Computed values

Sc5GeO5 (No. 12) by r2SCAN => spectral width of the indefinite-permittivity range 0.41 eV, mean interband ε″ (800–2500 nm) 3.0
NiIrSn2 (No. 51) by r2SCAN => spectral width of the indefinite-permittivity range 0.00 eV, mean interband ε″ (800–2500 nm) 32
ordered La2AsSe0.5S0.5 (No. 74) by r2SCAN+rVV10 => spectral width of the indefinite-permittivity range 0.00 eV, mean interband ε″ (800–2500 nm) 0.58
Mg12In3Bi (No. 123) by r2SCAN => spectral width of the indefinite-permittivity range 0.00 eV, mean interband ε″ (800–2500 nm) 44
MgCu4ZnIn2 (P4/mmm) by r2SCAN => spectral width of the indefinite-permittivity range 0.00 eV, mean interband ε″ (800–2500 nm) 11
Ca2Pd4Sn3Bi (No. 115) by r2SCAN => spectral width of the indefinite-permittivity range 0.00 eV, mean interband ε″ (800–2500 nm) 40
Sc3RhPd2 (P4/mmm) by r2SCAN => spectral width of the indefinite-permittivity range 0.00 eV, mean interband ε″ (800–2500 nm) 20
AgZnSn (C2/m) by r2SCAN => spectral width of the indefinite-permittivity range 0.00 eV, mean interband ε″ (800–2500 nm) 47